LiTaFe2H6 in Fm-3m / r2SCAN / largest atomic moment 1.64 μB / magnetisation 0.00 T / lead of parallel spins over the best other order -81 meV per magnetic atom